GeS/SnS vdW heterojunction
functional: r2SCAN+rVV10
interlayer binding energy: 20.4 meV Å⁻²
interlayer separation: 3.18 Å
interfacial dipole step ΔV: 0.0712 eV